r²SCAN+SOC run on triclinic K₃ReO₂(CN)₄ (#2), electrons (remark: The electrons are so heavy that they may hop rather than move in bands, which the calculation assumes) finished: Seebeck coefficient at 600 K (doping 1e+18 per cm³) = -768 μV/K, Seebeck coefficient at 600 K (doping 1e+19 per cm³) = -570 μV/K, Seebeck coefficient at 600 K (doping 1e+20 per cm³) = -370 μV/K, Seebeck coefficient at 600 K (doping 1e+21 per cm³) = -162 μV/K
r²SCAN+SOC run on monoclinic K₃Sb₂(NO₃)₂F₇ (#12), holes (remark: The holes are so heavy that they may hop rather than move in bands, which the calculation assumes) finished: Seebeck coefficient at 600 K (doping 1e+18 per cm³) = 787 μV/K, Seebeck coefficient at 600 K (doping 1e+19 per cm³) = 589 μV/K, Seebeck coefficient at 600 K (doping 1e+20 per cm³) = 391 μV/K, Seebeck coefficient at 600 K (doping 1e+21 per cm³) = 193 μV/K